Simulation summary

layered perovskite Sr2MoO4 by SevenNet-0 (machine-learned potential) -> volume of the conventional unit cell 209.5 Å³, number of atoms in the cell 14, volume per atom 14.96 Å³
PbHSeBr [P63mc] by HSE06 hybrid DFT -> volume of the conventional unit cell 234.8 Å³, number of formula units Z 2, volume per atom 29.35 Å³